First-principles data

We ran r²SCAN+rVV10 on spinel ZnSc2Te4 and found that its formation energy from the elements is -1.17 eV atom⁻¹. We ran mBEEF on orthorhombic Ta4CuIrAl4 in Amm2 (remark: doubtful: it includes the strain energy of another functional's geometry) and found that its formation energy from the elements is -0.35 eV atom⁻¹. When tetragonal EuFeGe3 in I4mm is calculated with r²SCAN, the formation energy from the elements is -0.30 eV atom⁻¹. When TaCo in Pm-3m is calculated with HSE06 (remark: not the ground state), the formation energy from the elements is -0.39 eV atom⁻¹. When orthorhombic P3Cl in Cmc21 is calculated with r²SCAN (remark: doubtful: it includes the strain energy of another functional's geometry), the formation energy from the elements is 0.10 eV atom⁻¹. We ran LDA on orthorhombic Cd3Zn2Se2Te3 in Imm2 and found that its formation energy from the elements is -0.44 eV atom⁻¹. We ran rSCAN on tetragonal SrLiCuO2 in P-4m2 (2 + 2 superlattice) (remark: doubtful: it includes the strain energy of another functional's geometry) and found that its formation energy from the elements is -1.89 eV atom⁻¹. We ran r²SCAN+rVV10 on monoclinic NaTlYCl5 in C2/c and found that its formation energy from the elements is -2.15 eV atom⁻¹. We ran r²SCAN+rVV10 on C10H13ClN4O5S2 in P-1 and found that its formation energy from the elements is -0.33 eV atom⁻¹. When rhombohedral Sr4Zn2In in R-3m is calculated with r²SCAN, the formation energy from the elements is -0.23 eV atom⁻¹. We ran vdW-DF2 on trigonal TlGa4AlSb6 in P3m1 and found that its formation energy from the elements is -0.13 eV atom⁻¹. When tetragonal MgNiGe2 in P4/nmm is calculated with r²SCAN, the formation energy from the elements is -0.17 eV atom⁻¹. When trigonal BiInS2 in P3m1 is calculated with r²SCAN+rVV10, the formation energy from the elements is -0.37 eV atom⁻¹. We ran SG4 on tetragonal WRuCu in I4mm and found that its formation energy from the elements is 0.19 eV atom⁻¹. We ran r²SCAN on orthorhombic Sr6Zn5 in Immm and found that its formation energy from the elements is -0.13 eV atom⁻¹. When tetragonal InGaAlBN4 in I-4 is calculated with PBEsol, the formation energy from the elements is -0.60 eV atom⁻¹. We ran HSE06 on tetragonal MgGaAlSe4 in I-4 and found that its formation energy from the elements is -1.03 eV atom⁻¹. In the lab, CdF2 (Fm-3m) shows a formation enthalpy of -700.4 kJ/mol (298 K, fluorine bomb calorimetry). When cubic cadmium fluoride is calculated with B3LYP, the formation energy from the elements is -2.41 eV atom⁻¹. When tetragonal Ag2InGaS4 in I-4 is calculated with r²SCANh, the formation energy from the elements is -0.64 eV atom⁻¹. We ran MACE-MPA-0 (machine-learned potential) on tetragonal Ca3PtO4 in I4/mmm and found that its formation energy from the elements is -2.30 eV atom⁻¹. When K3NaPu2O6 in C2/c is calculated with r²SCAN+U, the formation energy from the elements is -2.62 eV atom⁻¹. When rhombohedral LaAgSSe in R-3m is calculated with r²SCAN, the formation energy from the elements is -1.58 eV atom⁻¹. We ran HSE06 on CuGa(SO4)2 in C2/m and found that its formation energy from the elements is -1.38 eV atom⁻¹. When Cd3In2Br8 in C2/m is calculated with r²SCAN+rVV10, the formation energy from the elements is -0.91 eV atom⁻¹. We ran r²SCAN on rhombohedral Ce3EuErN5 in R-3m and found that its formation energy from the elements is -1.69 eV atom⁻¹. We ran OFR2 on cubic TiCrNiAl in F-43m and found that its formation energy from the elements is -0.22 eV atom⁻¹. When Fr2LiGaF6 in P-3m1 is calculated with r²SCAN, the formation energy from the elements is -3.05 eV atom⁻¹. We ran LDA on tetragonal MgNa2SiSe4 in I-42m and found that its formation energy from the elements is -0.86 eV atom⁻¹. When Cs2SnP2Se6 in P21/c is calculated with r²SCAN+D4, the formation energy from the elements is -0.71 eV atom⁻¹. We ran r²SCAN+rVV10 on trigonal WMo3Te4Se4 in P3m1 and found that its formation energy from the elements is -0.46 eV atom⁻¹. When CsCl-type TiRe is calculated with PBEsol, the formation energy from the elements is -0.39 eV atom⁻¹. We ran r²SCAN+rVV10 on triclinic C7H12INO in P-1 and found that its formation energy from the elements is -0.22 eV atom⁻¹.